Simulation summary

strontium indium arsenide Sr3InAs3 [Pnma] / r2SCAN+rVV10 / volume of the unit cell 818.2 Å³ / number of atoms in the cell 28
calcium scandium aluminum selenide Ca2Sc2AlSe6 [C2/m] / hybrid DFT (HSE06) / conventional cell volume 532.2 Å³ / number of atoms in the cell 22 / volume per atom 24.19 Å³
In2AsP [I-42d] / hybrid DFT (HSE06) / cell volume V 433.1 Å³ / number of atoms in the cell 16
zinc selenide ZnSe / DFT (r2SCAN) / volume of the unit cell 180.4 Å³ / number of atoms in the cell 8
samarium oxide Sm2O3 [R-3c] / DFT (r2SCAN) / unit cell volume (hexagonal axes, Z = 6) 476.7 Å³
indium gallium antimonide InGa2Sb3 [I-4m2] / DFT (r2SCAN) / cell volume 370.8 Å³ / number of formula units Z 2
AsSb3Se3Te3 [Pm] / r2SCAN+rVV10 / volume of the unit cell 293.6 Å³ / number of atoms in the cell 10 / volume per atom 29.36 Å³
Na6Si2O7 [P2/c] / SevenNet-0 (machine-learned potential) / cell volume 410.6 Å³ / number of atoms in the cell 30
Mn5Ge3 [Im-3m] / rVV10 / cell volume (16 atoms) 196.4 Å³
NaAlP2Se6 [C2] / r2SCAN+D3(BJ) / volume of the conventional unit cell 482.7 Å³ / number of atoms in the cell 20 / volume per atom 24.14 Å³
AuAsTe [Pca2_1] / optB88-vdW / volume of the unit cell (Z = 4) 319.6 Å³
Zr4AsSe5 [C2/m] / hybrid DFT (HSE06) / volume of the unit cell (20 atoms) 469.9 Å³ / volume per atom 23.50 Å³